tetragonal Hg$_3$WN$_4$ in I$\bar{4}$2m by GGA-PBEsol -> energy of formation 0.48 eV/atom
tetragonal AuIn$_2$ in P4/mmm by LAK -> energy of formation -0.18 eV/atom; vs experiment: AuIn2 (Fm-3m): formation enthalpy = -18 kcal/mol (298.15 K)
perovskite BaZrS$_3$ in Pnma by HSE -> energy of formation -2.04 eV/atom
monoclinic Mg$_2$Zn$_3$CdSe$_4$Te$_2$ in Cm by r²SCAN -> energy of formation -0.92 eV/atom
monoclinic Li$_2$Mg$_3$Cl$_8$ in C2/m by r²SCAN -> energy of formation -2.12 eV/atom
tetragonal AgPd$_3$S$_4$ in P4$_2$/m by r2SCAN+rVV10 -> energy of formation -0.36 eV/atom
BaAg2Al in R-3m by r²SCAN -> energy of formation -0.26 eV/atom
tetragonal Au$_2$ZnSiTe$_4$ in I$\bar{4}$ by r2SCAN+rVV10 -> energy of formation -0.12 eV/atom
scheelite-type NaIO4 in I41/a by r²SCAN -> energy of formation -0.69 eV/atom; vs experiment: formation enthalpy = -429.3 kJ/mol (298.15 K)
monoclinic GaAlBN$_3$ in P2$_1$ by r²SCAN -> energy of formation -1.04 eV/atom
monoclinic Ca$_2$ZnNAs in P2$_1$/m by PET-OMat-S (machine-learned potential) -> energy of formation -0.89 eV/atom
RbAuSe2 in P4/mbm by r2SCAN+rVV10 -> energy of formation -0.69 eV/atom